First-principles data

r2SCAN meta-GGA run on Ag1 F6 Ga1 Sn1 (P312), -2% biaxial strain in the (11-20) plane finished: relative change in the (11-20) interplanar spacing = 4.017 %